Computed values

When the B(Ge)–v(Ge) center in zinc blende SiGe (ordered mixed crystal) is calculated with HSE06 hybrid DFT (remark: B_Ge–v_Ge(0) can rearrange into a lower defect; v_Ge(0) can rearrange into a lower defect), the Eb for Fermi energy at the valence band edge (isolated defects minus complex) is 0.48 eV and the Eb for neutral pair from neutral constituents (isolated defects minus complex) is 0.48 eV.

We ran r2SCAN meta-GGA on Nb2CrRu in P4/mmm and found that its width of the hyperbolic frequency range is 0.00 eV and its mean interband ε″ (800–2500 nm) is 49.

We ran r2SCAN meta-GGA on monoclinic Ca₂Ir₂ZnSn₃ in Cm, No. 8 and found that its Ir 5d electron count per atom (filled states) is 8.4, its occupied Ir 5d band center relative to the Fermi level is -2.51 eV, its Zn 3d electron count per atom (filled states) is 10, its occupied Zn 3d band center relative to the Fermi level is -7.11 eV, its Sn 5s electron count per atom (filled states) is 1.5 and its occupied Sn 5s band center relative to the Fermi level is -7.74 eV.

When tetragonal Ca₂Au₄GaGe₃ in P-4m2, No. 115 (uniaxial [001] strain of +1%) is calculated with r2SCAN meta-GGA, the theoretical bandgap is 0.00 eV.

We ran r²SCAN+rVV10 on triclinic C₂₄H₄₂Br₂N₂S₂Si₂ in P-1, No. 2 and found that its Vzz(S) is 16.5 ×10²¹ V/m², its sulfur electric field gradient (EFG) asymmetry parameter is 0.34, its absolute value of eQV_zz/h at the sulfur nucleus is 27.6 MHz, its highest S NQR frequency is 14.1 MHz, its Vzz(Br) is 76.5 ×10²¹ V/m² and its bromine electric field gradient (EFG) asymmetry parameter is 0.11.

We ran r²SCAN+SOC on valence-band holes in trigonal ZnGeSe₂ in P3m1, No. 156 and found that its (PF/τ)_max (300 K, abs(S) ≥ 100 μV/K) is 12 ×10¹⁰ W/(m K² s).

When monoclinic BaSe₂O₅ in P2₁/c, No. 14 is calculated with derived from r²SCAN and from diffusion Monte Carlo on cohesion (with LDA's fixed nodes), the DMC atomization energy per unit volume is 0.251 eV/Å³.

We ran r2SCAN meta-GGA on a (130) slab of orthorhombic YNi₄Si in Cmmm, No. 65 (non-spin-polarized) and found that its γ_surf is 2.09 J/m^2.

We ran HSE06 hybrid DFT on rhombohedral CaAcAsTe in R3m, No. 160 and found that its theoretical direct band gap is 2.01 eV, its theoretical band gap with SOC is 1.25 eV and its theoretical spin-orbit-corrected direct band-gap energy is 1.87 eV.

We ran r²SCAN+rVV10 on cubic Mg₂Si(111) with an orthorhombic MoP₂(111) overlayer and found that its shortest nearest-neighbor distance across the interface is 2.45 Å and its interface dipole potential step ΔV is 1.86 eV.

When tetragonal FrCuF₃ in P4/mbm, No. 127 is calculated with r2SCAN meta-GGA, the net spin moment is 0.00 Bohr magnetons per atom.

We ran optPBE-vdW on a (110) slab of cubic TaRhCoZn in F-43m, No. 216 (8.5 Å slab) and found that its density of electronic states g(E) within roughly 0.2 eV on either side of the Fermi level is 0.647 states/eV per atom and its largest local magnetic moment (spin contribution) is 0.000 Bohr magnetons.

When the Ge(Y)–N(O) center in bixbyite Y₂O₃ is calculated with HSE06 hybrid DFT (remark: Ge_Y–N_O(+5) may not be converged), the M_tot (q = +5) is 1 Bohr magnetons.

When TaNb2Fe5B2 in P4/mbm is calculated with r2SCAN meta-GGA, the electronic density of states N(EF) with SO coupling is 0.33 per eV per atom and the cohesive energy with SOC is 5.78 eV/atom.

When monoclinic K₂CdPt₂O₆ in C2/m, No. 12 is calculated with r2SCAN meta-GGA, the O 2p electron count per atom (filled states) is 5.0 and the band center ε_2p − E_VBM of occupied O states is -3.25 eV.

When the (101) surface of Mg7Zr in I4/mmm (ending in half a plane of Mg over Mg, Mg, Mg and Zr) is calculated with r2SCAN meta-GGA, the mean in-plane tensile surface stress is 0.3 N/m.